Task: estimate the PBEsol result for HfSe (P63/mmc).
Answer: volume of the conventional unit cell 74.62 Å³ and number of atoms in the cell 4